First-principles data

HfTaCAs [No. 186] by r²SCAN => hyperbolic window width 0.00 eV, avg. Im ε_inter for λ from 800 to 2500 nm 38
Sr2Au5Si3 [No. 72] by r²SCAN => hyperbolic window width 0.00 eV, avg. Im ε_inter for λ from 800 to 2500 nm 46
Nb2MoB6 [P6/mmm] by r²SCAN => hyperbolic window width 0.00 eV, avg. Im ε_inter for λ from 800 to 2500 nm 59
YNi3Sn2 [No. 189] by r²SCAN => hyperbolic window width 0.00 eV, avg. Im ε_inter for λ from 800 to 2500 nm 42
Sr2CaZn6 [P6/mmm] by r²SCAN => hyperbolic window width 0.00 eV, avg. Im ε_inter for λ from 800 to 2500 nm 19
Mg3Pd [No. 59] by r²SCAN => hyperbolic window width 0.00 eV, avg. Im ε_inter for λ from 800 to 2500 nm 39
SrPd5Sb3 [Cmcm] by r²SCAN => hyperbolic window width 0.00 eV, avg. Im ε_inter for λ from 800 to 2500 nm 39
SrPt5Ge3 [No. 63] by r²SCAN => hyperbolic window width 0.00 eV, avg. Im ε_inter for λ from 800 to 2500 nm 31
Pt2SnSb [No. 51] by r²SCAN => hyperbolic window width 0.00 eV, avg. Im ε_inter for λ from 800 to 2500 nm 38
KNi2P2 [No. 12] by r²SCAN => hyperbolic window width 0.56 eV, avg. Im ε_inter for λ from 800 to 2500 nm 8.8
Ni2CuGa [P4/mmm] by r²SCAN => hyperbolic window width 0.00 eV, avg. Im ε_inter for λ from 800 to 2500 nm 56
Sr2Ru2Ga3 [No. 12] by r²SCAN => hyperbolic window width 0.00 eV, avg. Im ε_inter for λ from 800 to 2500 nm 27
SrPdSn [P21/c] by r²SCAN => hyperbolic window width 0.00 eV, avg. Im ε_inter for λ from 800 to 2500 nm 30
Ca5Ga2Sn5 [C2/m] by r²SCAN => hyperbolic window width 0.06 eV, avg. Im ε_inter for λ from 800 to 2500 nm 29
La2Zn2In [Cmmm] by r²SCAN => hyperbolic window width 0.00 eV, avg. Im ε_inter for λ from 800 to 2500 nm 32
Y4Mg3Pd [P4/mmm] by r²SCAN => hyperbolic window width 0.00 eV, avg. Im ε_inter for λ from 800 to 2500 nm 30
Mg4Ag3Ga2 [C2/m] by r²SCAN => hyperbolic window width 0.00 eV, avg. Im ε_inter for λ from 800 to 2500 nm 63
Sr2Ir2In [No. 71] by r²SCAN => hyperbolic window width 0.00 eV, avg. Im ε_inter for λ from 800 to 2500 nm 20
LaIr4Zn8 [No. 139] by r²SCAN => hyperbolic window width 0.00 eV, avg. Im ε_inter for λ from 800 to 2500 nm 45
Mg6AuIn [No. 187] by r²SCAN => hyperbolic window width 0.00 eV, avg. Im ε_inter for λ from 800 to 2500 nm 68
LaPd9Cu3 [C2/m] by r²SCAN => hyperbolic window width 0.00 eV, avg. Im ε_inter for λ from 800 to 2500 nm 40
Sc6MgAl5 [Cmmm] by r²SCAN => hyperbolic window width 0.00 eV, avg. Im ε_inter for λ from 800 to 2500 nm 19
BaIrAuBi2 [No. 11] by r²SCAN+rVV10 => hyperbolic window width 0.00 eV, avg. Im ε_inter for λ from 800 to 2500 nm 24
ZrAgSn2 [No. 129] by r²SCAN => hyperbolic window width 0.00 eV, avg. Im ε_inter for λ from 800 to 2500 nm 32